DFT results

Crystal, Symmetry, System, Method, Result
Sr₃Cu₆P₅, Pmmn, -, r2SCAN meta-GGA, E_above_hull 51 meV per atom; E_coh 3.89 eV/atom; N(EF) 0.33 per eV per atom; bare electronic specific heat coefficient γ 10.9 mJ/(mol K²); density 5.48 g/cm^3
VAl, Cmmm, -, DFT (PBEsol), lowest optical phonon frequency at Γ (imaginary shown as negative) 217.4 cm^-1; mean linear expansion coefficient α at 300 K 8.953 ppm/K; Grüneisen parameter at 300 K 1.548; molar heat capacity at constant pressure and 300 K 45.00 J/(mol K); S_298.15 45.54 J/(mol K)
KLi2(OH)3, P21/m, -, r2SCAN+rVV10, 50 K vibrational entropy 9.0 J/(mol K); 100 K vibrational entropy 35.1 J/(mol K); 200 K vibrational entropy 90.0 J/(mol K); 298 K vibrational entropy 138.6 J/(mol K); 600 K vibrational entropy 250.2 J/(mol K); 1000 K vibrational entropy 345.6 J/(mol K)
Li₆MgCl₈ Suzuki phase, -, -, r2SCAN meta-GGA, 50 K vibrational entropy 28 J/(mol K); 100 K vibrational entropy 126 J/(mol K); 200 K vibrational entropy 312 J/(mol K); 298 K vibrational entropy 444 J/(mol K); 600 K vibrational entropy 694 J/(mol K); 1000 K vibrational entropy 884 J/(mol K)
Ca3AsP, P21/c, -, r2SCAN+rVV10, "CV,m at 50 K 31.0 J/(mol K); CV,m at 100 K 76.5 J/(mol K); CV,m at 200 K 108.5 J/(mol K); CV,m at 298 K 117.0 J/(mol K); CV,m at 600 K 122.5 J/(mol K); CV,m at 1000 K 124.0 J/(mol K)"
Zn₂V₂Se₃S₃, Pm, -, PBEsol+DMFT, linear specific heat coefficient γ 75.26 mJ/(mol K²)
W₄Mo₅, I4/mmm, -, r2SCAN meta-GGA, E_above_hull 12 meV per atom; E_coh 6.66 eV/atom; N(EF) 0.45 per eV per atom; bare electronic specific heat coefficient γ 9.45 mJ/(mol K²); density 14.23 g/cm^3; formation energy E_f calculated with spin–orbit coupling (SOC) 0.012 eV/atom
MoIr8, I4/mmm, "(100) surface, 4.1 Å film", PBEsol+DMFT, linear specific heat coefficient γ 17.352 mJ/(mol K²)